Simulation summary

Q: What does r2SCAN, harmonic give for Cs4(CN)I3 [Cm]?
A: The ratio of the lowest phonon gap's upper edge to its lower (1 if there is no gap) by r2SCAN is 15.22, the zero-point energy by r2SCAN is 25.2 meV per atom and the vibrational entropy at 298 K by r2SCAN is 511.2 J/(mol K).

Q: What does r²SCAN give for MoRu2 [C2/m]?
A: The energy above hull is 53 meV/atom, the cohesive energy is 6.07 eV/atom, the states at Fermi level is 0.75 per eV per atom, the unenhanced Sommerfeld coefficient is 5.31 mJ/(mol K²) and the density is 11.62 g/cm³.

Task: estimate the r²SCAN result for Sc6AsS5 [C2/m].
Answer: energy above hull 12 meV/atom, cohesive energy 5.51 eV/atom, states at Fermi level 0.50 per eV per atom, unenhanced Sommerfeld coefficient 14.0 mJ/(mol K²) and density 3.85 g/cm³

In experiments on ErSi2 (P6/mmm), the density is 7.257 g/cm³ (X-ray).
Task: estimate the r²SCAN result for tetragonal erbium disilicide (ErSi2).
Answer: energy above hull 96 meV/atom, states at Fermi level 0.37 per eV per atom, unenhanced Sommerfeld coefficient 2.61 mJ/(mol K²) and density 6.62 g/cm³

Q: What does r²SCAN give for glassy W78Al22 (remark: a learned potential made the glass; some cells are partly ordered)?
A: The states at Fermi level is 0.56 per eV per atom and the bare Sommerfeld coefficient is 1.6 ×10⁻⁴ k_B/K per atom.

Task: estimate the r²SCAN result for TiVGaC [P-3m1].
Answer: energy above hull 9 meV/atom, cohesive energy 5.66 eV/atom, states at Fermi level 0.34 per eV per atom, unenhanced Sommerfeld coefficient 3.20 mJ/(mol K²) and density 5.92 g/cm³

Task: estimate the r²SCAN result for ScCuZnIn [F-43m].
Answer: energy above hull 65 meV/atom, cohesive energy 3.27 eV/atom, states at Fermi level 0.29 per eV per atom, unenhanced Sommerfeld coefficient 2.76 mJ/(mol K²) and density 7.10 g/cm³

Task: estimate the PBEsol+DMFT result for Ni5Ag3 [Cmmm].
Answer: electronic heat capacity coefficient γ 116.64 mJ/(mol K²)

Task: estimate the r²SCAN result for TaV2N [C2/m].
Answer: energy above hull 13 meV/atom, cohesive energy 6.36 eV/atom, states at Fermi level 0.51 per eV per atom, unenhanced Sommerfeld coefficient 4.80 mJ/(mol K²), density 9.99 g/cm³ and formation energy with spin-orbit coupling -0.840 eV/atom

Q: What does PBEsol+DMFT give for Hf3Rh2NiGa3 [P-62m]?
A: The electronic heat capacity coefficient γ is 14.499 mJ/(mol K²).

Q: What does r²SCAN give for antiperovskite manganese copper nitride (Mn3CuN)?
A: The energy above hull is 0.0 meV/atom, the cohesive energy is 4.00 eV/atom, the states at Fermi level is 0.29 per eV per atom, the unenhanced Sommerfeld coefficient is 3.40 mJ/(mol K²) and the density is 6.60 g/cm³.

Q: What does r²SCAN give for Ca4Pt3Ag [Pmm2]?
A: The energy above hull is 22 meV/atom, the cohesive energy is 4.34 eV/atom, the states at Fermi level is 0.26 per eV per atom, the unenhanced Sommerfeld coefficient is 4.88 mJ/(mol K²), the density is 7.52 g/cm³ and the formation energy with spin-orbit coupling is -0.766 eV/atom.

Task: estimate the r²SCAN result for Y2ZnGe [P21/m].
Answer: energy above hull 49 meV/atom, cohesive energy 4.12 eV/atom, states at Fermi level 0.61 per eV per atom, unenhanced Sommerfeld coefficient 5.72 mJ/(mol K²) and density 5.62 g/cm³

Task: estimate the r2SCAN+rVV10 result for 51Nb2O5-49Ta2O5 glass (mol%) (remark: a learned potential made the glass).
Answer: vibrational entropy at 300 K 2.39 k_B per atom and zero-point energy 71.8 meV/atom

Task: estimate the r²SCAN result for Mg6ZnSn [P4/mmm].
Answer: energy above hull 58 meV/atom, cohesive energy 1.95 eV/atom, states at Fermi level 0.37 per eV per atom, unenhanced Sommerfeld coefficient 6.96 mJ/(mol K²), density 3.26 g/cm³ and formation energy with spin-orbit coupling -0.071 eV/atom

Task: estimate the r²SCAN result for ZnGa4Al4 [I4/mmm].
Answer: energy above hull 96 meV/atom, cohesive energy 2.93 eV/atom, states at Fermi level 0.37 per eV per atom, unenhanced Sommerfeld coefficient 7.83 mJ/(mol K²) and density 5.07 g/cm³

Task: estimate the r²SCAN result for SrCu2 [I41/amd].
Answer: energy above hull 36 meV/atom, cohesive energy 3.23 eV/atom, states at Fermi level 0.41 per eV per atom, unenhanced Sommerfeld coefficient 2.94 mJ/(mol K²) and density 5.40 g/cm³

Task: estimate the r²SCAN result for Ba2LaRhO6 [C2/m].
Answer: energy above hull 0.0 meV/atom, cohesive energy 5.52 eV/atom, states at Fermi level 0.39 per eV per atom, unenhanced Sommerfeld coefficient 9.1 mJ/(mol K²) and density 6.52 g/cm³

Q: What does r2SCAN+U+rVV10 give for CoTa2F12 [P-1]?
A: The isochoric heat capacity (50 K) is 76 J/(mol K), the isochoric heat capacity (100 K) is 164 J/(mol K), the isochoric heat capacity (200 K) is 258 J/(mol K), the isochoric heat capacity (298 K) is 304 J/(mol K), the isochoric heat capacity (600 K) is 352 J/(mol K) and the isochoric heat capacity (1000 K) is 366 J/(mol K).

Q: What does r²SCAN give for CaSc3Se4 [P4/mmm]?
A: The energy above hull is 69 meV/atom, the cohesive energy is 4.92 eV/atom, the states at Fermi level is 0.52 per eV per atom, the unenhanced Sommerfeld coefficient is 9.84 mJ/(mol K²) and the density is 4.71 g/cm³.

Q: What does r²SCAN give for Lu3AlO6 [Cmc2_1]?
A: The isochoric heat capacity (50 K) is 33 J/(mol K), the isochoric heat capacity (100 K) is 80 J/(mol K), the isochoric heat capacity (200 K) is 150 J/(mol K), the isochoric heat capacity (298 K) is 190 J/(mol K), the isochoric heat capacity (600 K) is 231 J/(mol K) and the isochoric heat capacity (1000 K) is 242 J/(mol K).

Q: What does PBEsol+DMFT give for Co2Ni3Ag [P4/mmm] ((001)-plane biaxial strain: +0.75%)?
A: The electronic heat capacity coefficient γ is 160.08 mJ/(mol K²).

Task: estimate the r²SCAN result for WNiPt2 [Pmmm].
Answer: energy above hull 57 meV/atom, cohesive energy 6.21 eV/atom, states at Fermi level 0.69 per eV per atom, unenhanced Sommerfeld coefficient 6.48 mJ/(mol K²), density 18.58 g/cm³ and formation energy with spin-orbit coupling -0.204 eV/atom

Q: What does r2SCAN+rVV10, quasi-harmonic to first order, at constant pressure, with the electrons' part, if any give for CsDyCdTe3 [Cmcm]?
A: The heat capacity at constant pressure at 300 K by r2SCAN is 150.0 J/(mol K).

Q: What does r²SCAN give for PrGa2Al2 [I4/mmm]?
A: The energy above hull is 1 meV/atom, the states at Fermi level is 0.41 per eV per atom, the unenhanced Sommerfeld coefficient is 4.80 mJ/(mol K²) and the density is 5.60 g/cm³.

Measurements on AlAs (F-43m) find a heat capacity of 46 J/(mol K) (single crystal).
Task: estimate the r2SCAN+rVV10, harmonic, at constant volume result for B3 aluminum arsenide (AlAs) (element: Al).
Answer: harmonic heat capacity at 298 K by r2SCAN 43.8 J/(mol K)

Q: What does r2SCAN+U give for K2Co(SeO4)2·2H2O [P-1]?
A: The vibrational entropy (50 K) is 38 J/(mol K), the vibrational entropy (100 K) is 118 J/(mol K), the vibrational entropy (200 K) is 260 J/(mol K), the vibrational entropy (298 K) is 376 J/(mol K), the vibrational entropy (600 K) is 623 J/(mol K) and the vibrational entropy (1000 K) is 832 J/(mol K).

Q: What does r²SCAN give for La4Co3Cu [Pmm2]?
A: The energy above hull is 82 meV/atom, the cohesive energy is 4.24 eV/atom, the states at Fermi level is 0.86 per eV per atom, the unenhanced Sommerfeld coefficient is 16.24 mJ/(mol K²) and the density is 7.20 g/cm³.

Task: estimate the r2SCAN+rVV10 result for Ca5LaTe6 [C2/m].
Answer: energy above hull 29 meV/atom, cohesive energy 4.41 eV/atom, states at Fermi level 0.24 per eV per atom, unenhanced Sommerfeld coefficient 7.0 mJ/(mol K²), density 4.76 g/cm³ and formation energy with spin-orbit coupling -1.876 eV/atom

Task: estimate the r2SCAN+rVV10 result for La4Cu3Sb8 [P-4m2].
Answer: energy above hull 3 meV/atom, cohesive energy 4.33 eV/atom, states at Fermi level 0.33 per eV per atom, unenhanced Sommerfeld coefficient 11.9 mJ/(mol K²), density 7.31 g/cm³ and formation energy with spin-orbit coupling -0.885 eV/atom

Q: What does r2SCAN+U give for MgFeAlO4 [P4_122]?
A: The isochoric heat capacity (50 K) is 6.3 J/(mol K), the isochoric heat capacity (100 K) is 31.5 J/(mol K), the isochoric heat capacity (200 K) is 88.9 J/(mol K), the isochoric heat capacity (298 K) is 123.2 J/(mol K), the isochoric heat capacity (600 K) is 158.9 J/(mol K) and the isochoric heat capacity (1000 K) is 168.7 J/(mol K).

Task: estimate the PBEsol+DMFT result for Co2NiSi6 [P-3m1].
Answer: electronic heat capacity coefficient γ 5.103 mJ/(mol K²)